{"compound": "Mg2ZnP2", "space_group": "P3m1", "system": "Zn_P center, 1a site at (0, 0, 0.61)", "method": "r²SCAN with HSE06 band edges", "remark": "further charges may be stable", "no. of unpaired electrons for defect charge +3": 0.00, "no. of unpaired electrons for defect charge +1": 0.00, "no. of unpaired electrons for defect charge 0": 1, "no. of unpaired electrons for defect charge -1": 0.00, "no. of unpaired electrons for defect charge -2": 1, "no. of unpaired electrons for defect charge -3": 0.00}
{"compound": "clinopyroxene MgGeO3", "system": "Mg_Ge center", "method": "r²SCAN with HSE06 band edges", "no. of unpaired electrons for defect charge +2": 0.00, "no. of unpaired electrons for defect charge +1": 1, "no. of unpaired electrons for defect charge 0": 0.00, "no. of unpaired electrons for defect charge -1": 1, "no. of unpaired electrons for defect charge -2": 0.00}
{"compound": "low cordierite Mg2Al4Si5O18", "system": "V_Mg center", "method": "r²SCAN with HSE06 band edges", "remark": "further charges may be stable", "no. of unpaired electrons for defect charge -1": 1, "no. of unpaired electrons for defect charge -2": 0.00}
{"compound": "yttrium gallium garnet (Y3Ga5O12)", "system": "O_i center", "method": "r²SCAN with HSE06 band edges", "remark": "further charges may be stable", "no. of unpaired electrons for defect charge +2": 0.00, "no. of unpaired electrons for defect charge +1": 1, "no. of unpaired electrons for defect charge 0": 0.00, "no. of unpaired electrons for defect charge -2": 0.00}
{"compound": "Ca2SnO4", "space_group": "Imma", "system": "Cl_O center, Wyckoff position 8h (0, 0.04, 0.25)", "method": "r²SCAN with HSE06 band edges", "no. of unpaired electrons for defect charge +1": 0.00, "no. of unpaired electrons for defect charge 0": 1, "no. of unpaired electrons for defect charge -1": 0.00}
{"compound": "triclinic Mg2B2O5", "system": "C_O center, lattice site 2i, frac. coords [0.06, 0.86, 0.3]", "method": "r²SCAN with HSE06 band edges", "remark": "further charges may be stable", "no. of unpaired electrons for defect charge +4": 0.00, "no. of unpaired electrons for defect charge +2": 0.00, "no. of unpaired electrons for defect charge +1": 1, "no. of unpaired electrons for defect charge 0": 0.00, "no. of unpaired electrons for defect charge -1": 1, "no. of unpaired electrons for defect charge -2": 0.00}
{"compound": "K7BaY2B15O30", "space_group": "R32", "system": "F_O center, 18f lattice site located at 0.04, 0.15, 0.63", "method": "r²SCAN with HSE06 band edges", "no. of unpaired electrons for defect charge +1": 0.00, "no. of unpaired electrons for defect charge 0": 1, "no. of unpaired electrons for defect charge -1": 0.00}
{"compound": "GeS2", "space_group": "P4_2/nmc", "system": "P_S center", "method": "r²SCAN+rVV10 with HSE06 band edges", "no. of unpaired electrons for defect charge +1": 0.00, "no. of unpaired electrons for defect charge 0": 1, "no. of unpaired electrons for defect charge -1": 0.00}
{"compound": "Al2Se3", "space_group": "Cc", "system": "Ti_Al center, 4a site at (0, 0.07, 0)", "method": "r²SCAN with HSE06 band edges", "no. of unpaired electrons for defect charge +1": 0.00, "no. of unpaired electrons for defect charge 0": 1, "no. of unpaired electrons for defect charge -1": 2}
{"compound": "Sr3SnAs4", "space_group": "Pnma", "system": "Se_As center, direct coordinates 0.18 0.25 0.79, Wyckoff symbol 4c", "method": "r²SCAN+rVV10 with HSE06 band edges", "remark": "further charges may be stable", "no. of unpaired electrons for defect charge +1": 0.00, "no. of unpaired electrons for defect charge 0": 1}
{"compound": "Ca4GeN4", "space_group": "P2_1/c", "system": "V_Ca center, 4e site (0.35, 0.66, 0.23)", "method": "r²SCAN with HSE06 band edges", "no. of unpaired electrons for defect charge +1": 1, "no. of unpaired electrons for defect charge -1": 1, "no. of unpaired electrons for defect charge -2": 0.00}
{"compound": "CuAu-ordered Ga0.5Al0.5N", "system": "V_Ga center", "method": "r²SCAN with HSE06 band edges", "no. of unpaired electrons for defect charge -2": 1, "no. of unpaired electrons for defect charge -3": 0.00}